Calculated properties

[DFT-PBE] intermetallic W4MoRe3 in P-4m2, #115: ratio of the DOS at E_F to the average DOS on the fuller side = 1.05, mean DOS on the fuller side of the Fermi level = 0.88 per eV per atom